Compound & Symmetry & Functional & Result \\
\hline
Ni$_{3}$Hf$_{3}$As$_{4}$ & I$\bar{4}$3d, cubic & r2SCAN & 4p orbital population per As atom (occupied states) 3.8; mean energy of the filled arsenic 4p states measured from the valence band edge -3.68 eV \\
MgMn5Ti(PO4)6 & P1 & r2SCAN+U & 2p orbital population per O atom (occupied states) 5.1; mean energy of the filled oxygen 2p states measured from the valence band edge -4.00 eV \\
Al$_{4}$Pt$_{3}$RhY$_{2}$ & P$\bar{4}$m2, tetragonal & r2SCAN & 4d orbital population per Y atom (occupied states) 1.9; occupied Y 4d band center relative to the Fermi level -2.66 eV; 4d orbital population per Rh atom (occupied states) 8.5; occupied Rh 4d band center relative to the Fermi level -2.74 eV; 5d orbital population per Pt atom (occupied states) 9.0; occupied Pt 5d band center relative to the Fermi level -4.07 eV \\
Tc$_{2}$CaO$_{8}$ & P$\bar{3}$m1, trigonal & r2SCAN+rVV10 & 4d orbital population per Tc atom (occupied states) 4.2; mean energy of the filled technetium 4d states measured from the valence band edge -4.09 eV; 2p orbital population per O atom (occupied states) 4.7; mean energy of the filled oxygen 2p states measured from the valence band edge -1.68 eV \\
Cu$_{3}$Ni$_{4}$Ti$_{2}$ & P$\bar{3}$m1, trigonal & r2SCAN & 3d orbital population per Ti atom (occupied states) 3.0; occupied Ti 3d band center relative to the Fermi level -2.57 eV; 3d orbital population per Ni atom (occupied states) 8.9; occupied Ni 3d band center relative to the Fermi level -2.17 eV; 3d orbital population per Cu atom (occupied states) 9.7; occupied Cu 3d band center relative to the Fermi level -3.19 eV \\
MnSrCl$_{4}$ & I4$_{1}$/amd, tetragonal & r2SCAN+U+rVV10 & 3d orbital population per Mn atom (occupied states) 5.2; mean energy of the filled manganese 3d states measured from the valence band edge -2.28 eV; 3p orbital population per Cl atom (occupied states) 5.7; mean energy of the filled chlorine 3p states measured from the valence band edge -1.79 eV \\
LaPtCu2Ga2 & Cmmm & r2SCAN & 5d orbital population per La atom (occupied states) 2.3; occupied La 5d band center relative to the Fermi level -2.65 eV; 4f orbital population per La atom (occupied states) 0.2; occupied La 4f band center relative to the Fermi level -2.25 eV; 5d orbital population per Pt atom (occupied states) 9.0; occupied Pt 5d band center relative to the Fermi level -3.61 eV \\
RhScCl$_{6}$ & C2, monoclinic & r2SCAN+rVV10 & 3d orbital population per Sc atom (occupied states) 1.5; 4d orbital population per Rh atom (occupied states) 7.6; mean energy of the filled rhodium 4d states measured from the valence band edge -2.09 eV; 3p orbital population per Cl atom (occupied states) 5.3; mean energy of the filled chlorine 3p states measured from the valence band edge -2.67 eV \\